Computed values

HSE06 predicts that strontium scandate (Fd-3m, No. 227) (lattice parameters set to CaSc2O4 values) has a theoretical minimum direct band gap of 5.869 eV.
PET-OMAD-S (machine-learned potential) predicts that Ag2HgPbSTe3 (Cm, No. 8) has an average volume per atom of 31.1 Å^3/atom.